Simulation summary

CrB-type GaSc | r2SCAN meta-GGA | unit cell volume (Z = 4): 159.3 Å³
orthorhombic PdPr₅Sb₂ (space group Pnma, #62) | r²SCAN+rVV10 | unit-cell volume: 965.8 Å³ | number of formula units Z: 4
monoclinic GaIn₄P₃Sb₂ (space group Cm, #8) | DFT (PBEsol) | unit cell volume: 550.6 Å³ | number of formula units Z: 2
hexagonal molybdenum sulfide selenide (space group P6̄m2, #187) | PBE+D3(BJ) | unit cell volume (Z = 4): 221.9 Å³ | volume per atom: 18.50 Å³